Simulation summary

| Compound | Symmetry | System | Method | κ$_{L}$ along c at 300 K (r2SCAN-BTE) [W/(m·K)] |
|---|---|---|---|---|
| calcite LuBO$_{3}$ | - | temperature: 300 | r2SCAN | 9.41 |
| Cs$_{2}$TiO$_{3}$ (cesium titanium oxide) | Cmce | temperature: 300 | r2SCAN | 0.70 |